crystal & symmetry & theory & result \\
\hline
tetragonal UPd2Cd2 & I4/mmm, No. 139 & r²SCAN & cell volume V (Z = 2) 194.6 Å³ \\
monoclinic potassium cyanide & Cc, No. 9 & PET-MAD-S 1.6+D3(BJ) (machine-learned potential) & unit cell volume 268.4 Å³; number of formula units Z 4; volume per atom 22.36 Å³ \\
AgHgCdCl5 & C2/c & r2SCAN+rVV10 & cell volume V (32 atoms) 877.8 Å³ \\
rhombohedral TaPd23Sb12Te12 & R3, No. 146 & r²SCAN & conventional cell volume (hexagonal axes, Z = 3) 3080 Å³ \\
orthorhombic ordered In0.6Ga0.4P0.6As0.4 & Imm2, No. 44 & MACE-MPA-0 (machine-learned potential) & conventional cell volume 509.6 Å³; number of atoms in the cell 20 \\
trigonal sodium hexafluorozirconate(IV) & P312, No. 149 & r2SCAN0 & unit cell volume 130.0 Å³; number of atoms in the cell 9; volume per atom 14.44 Å³ \\
Sc & Fm-3m & PBE & conventional cell volume 98.64 Å³; number of atoms in the cell 4 \\
monoclinic IrSi2 & C2/m, No. 12 & PBEsol & unit cell volume (12 atoms) 176.2 Å³; volume per atom 14.68 Å³ \\
rhombohedral Li2ScO6Cl & R-3, No. 148 & r²SCAN & unit cell volume (hexagonal axes) 272.8 Å³; number of formula units Z 3 \\
orthorhombic yttrium orthotantalate & Cmc21, No. 36 & PBEsol & volume of the unit cell 313.4 Å³; number of atoms in the cell 24 \\
inverse spinel diiron nickel tetraoxide & Imma, No. 74 & r2SCAN+U & volume of the unit cell 291.8 Å³; number of formula units Z 4 \\
hexagonal WNbS2Se2 & P-6m2, No. 187 & PBE+D3(BJ) & unit-cell volume 115.2 Å³; number of atoms in the cell 6 \\
SnO2 & Fddd & optB86b-vdW & unit cell volume (Z = 16) 1102 Å³; volume per atom 22.96 Å³ \\
monoclinic NaCuFe2S4 & Pc, No. 7 & r²SCAN & unit cell volume (Z = 2) 323.8 Å³; volume per atom 20.24 Å³ \\
rhombohedral Sn3(P2S6)S & R3, No. 146 & r2SCAN+rVV10 & unit cell volume (hexagonal axes) 916.9 Å³; number of atoms in the cell 36; volume per atom 25.47 Å³ \\
monoclinic Li2CoF5 & C2/c, No. 15 & r2SCAN+U & unit cell volume (Z = 4) 326.4 Å³; volume per atom 10.20 Å³ \\
monoclinic MgCd2SeSTe & Cm, No. 8 & HSE06 & unit cell volume (Z = 2) 347.0 Å³; volume per atom 28.91 Å³ \\
CuGaOS & P21/c & r2SCAN+rVV10 & unit cell volume (16 atoms) 263.0 Å³ \\
orthorhombic Ba2SmInTe5 & Cmc21, No. 36 & rVV10 & cell volume 1360 Å³; number of atoms in the cell 36 \\
CdZn2SSe2 & C222 & r²SCAN & unit cell volume 254.0 Å³; number of formula units Z 2 \\
rutile ZnF2 & P42/mnm & r²SCAN & volume of the conventional unit cell (6 atoms) 69.24 Å³ \\
orthorhombic LiMg3Hg & Cmcm, No. 63 & r²SCAN & cell volume V 394.8 Å³; number of atoms in the cell 20 \\
cubic ZrCoNiIn & F-43m, No. 216 & r²SCAN & cell volume 250.1 Å³; number of formula units Z 4 \\
monoclinic Cd2MgZn5Te8 & Cm, No. 8 & PET-OMat-S (machine-learned potential) & unit cell volume 1016 Å³; number of formula units Z 2; volume per atom 31.74 Å³ \\
tetragonal CoNiSi2 & P4/mmm, No. 123 & PET-OMat-S (machine-learned potential) & volume of the conventional unit cell 43.78 Å³; number of atoms in the cell 4 \\
hexagonal MoReS4 & P-6m2, No. 187 & rev-vdW-DF2 & unit cell volume (Z = 1) 106.0 Å³ \\
4H-carborundum & - & r2SCAN+D3(BJ) & unit cell volume 81.75 Å³; number of formula units Z 4; volume per atom 10.22 Å³ \\
orthorhombic IrRh2Al3 & Cmmm, No. 65 & optB86b-vdW & volume of the conventional unit cell 160.8 Å³; number of atoms in the cell 12 \\
orthorhombic Y2Rh4Sn3 & Cmce, No. 64 & r²SCAN & volume of the unit cell 700.9 Å³; number of atoms in the cell 36 \\
cubic Au3NbSe4 & P-43m, No. 215 & PET-OMAD-S (machine-learned potential) & conventional cell volume 219.7 Å³; number of atoms in the cell 8 \\
monoclinic Ni2GeSi & P21, No. 4 & SevenNet-0 (machine-learned potential) & unit-cell volume 97.03 Å³; number of formula units Z 2; volume per atom 12.13 Å³ \\
triclinic MgAlP8 & P-1, No. 2 & r²SCAN & unit-cell volume 182.8 Å³; number of atoms in the cell 10; volume per atom 18.28 Å³ \\